Calculated properties

orthorhombic MgPd$_2$Sb [No. 71] by optB86b-vdW => unit cell volume (Z = 2) 137.5 Å³
TiNbO4 [Cmmm] by SevenNet-l3i5 (machine-learned potential) => volume of the conventional unit cell 137.8 Å³, number of formula units Z 2
rhombohedral AgBr$_3$ [No. 166] by LAK => conventional cell volume (hexagonal axes) 395.1 Å³, number of atoms in the cell 12, volume per atom 32.92 Å³
hexagonal Al$_2$HfS$_4$ [No. 194] by r2SCAN+D4 => unit cell volume (Z = 2) 282.7 Å³
monoclinic In$_4$GeO$_8$ [No. 12] by GGA-PBEsol => unit-cell volume (26 atoms) 345.0 Å³, volume per atom 13.27 Å³
cubic LaRhTe [No. 216] by r²SCAN => unit-cell volume 306.4 Å³, number of atoms in the cell 12
tetragonal LaNiGa$_3$ [No. 107] by r²SCAN => unit cell volume (Z = 2) 187.4 Å³, volume per atom 18.74 Å³
cubic Fe$_5$Pt$_3$ [No. 229] by EAM (force field) => unit-cell volume (Z = 2) 189.9 Å³
matlockite-type barium fluoride chloride by r2SCAN+D3 => unit-cell volume 138.5 Å³, number of atoms in the cell 6
Cu2CdSiTeSe3 [Cm] by HSE06 => unit-cell volume (16 atoms) 384.8 Å³
α-Zr$_2$N$_2$S by PET-OMAD-S (machine-learned potential) => unit-cell volume 71.01 Å³, number of atoms in the cell 5
tetragonal Rb$_2$FBr [No. 127] by r²SCAN => unit cell volume (8 atoms) 244.1 Å³, volume per atom 30.51 Å³
orthorhombic Co$_2$NiBe$_2$B [No. 63] by r²SCAN => unit-cell volume (Z = 4) 206.4 Å³
trigonal KAsS$_2$ [No. 164] by r²SCAN => unit cell volume 92.52 Å³, number of formula units Z 1
orthorhombic La$_3$Ni$_2$Sn$_3$ [No. 63] by r2SCAN+rVV10 => cell volume 793.3 Å³, number of formula units Z 4
NaLiCuF6 [P-31c] by GGA-PBEsol => volume of the unit cell (18 atoms) 217.4 Å³